Calculations on monoclinic NiS₆F₂ in C2/m (calculated at 300 K) with r2SCAN+rVV10 yield a median velocity of phonons carrying heat along the best-conducting direction of 2.6 km/s and a κ-weighted median phonon lifetime for transport along the most conductive direction of 2.0 ps.